DFT results

According to DFT-r2SCAN, a (2 0 1)-oriented surface of CrNb2B2 (space group P4/mbm, no. 127) (outermost layer B, subsurface Nb) has a vertical relaxation of surface boron (negative towards the centre of the slab) of -0.11 Å.